Calculated properties

| Crystal | Symmetry | Functional | Result | measured |
|---|---|---|---|---|
| Pd<sub>3</sub>Si | I-4 | the RPA on formation and cohesion (on r2SCAN's orbitals) | E<sub>coh</sub> (RPA) 4.36 eV per atom; compound formation energy from RPA total energies -0.57 eV per atom | Pd3Si (Pnma): formation enthalpy -253 kJ/mol (298 K) |
| 1212-type TlSr<sub>2</sub>CaCu<sub>2</sub>O<sub>7</sub> | - | the RPA on formation and cohesion (on r2SCAN's orbitals) | E<sub>coh</sub> (RPA) 4.20 eV per atom; compound formation energy from RPA total energies -1.85 eV per atom | - |
| Ti<sub>3</sub>Zn | Pm-3m | the RPA on formation and cohesion (on r2SCAN's orbitals) | E<sub>coh</sub> (RPA) 3.77 eV per atom | - |
| YNiSn | Pnma | the RPA on formation and cohesion (on r2SCAN's orbitals) | E<sub>coh</sub> (RPA) 4.73 eV per atom | - |
| LiClO<sub>4</sub> | Pnma | the RPA on formation and cohesion (on r2SCAN's orbitals) | E<sub>coh</sub> (RPA) 2.62 eV per atom; compound formation energy from RPA total energies -0.55 eV per atom | formation enthalpy -381 kJ/mol (298.15 K) |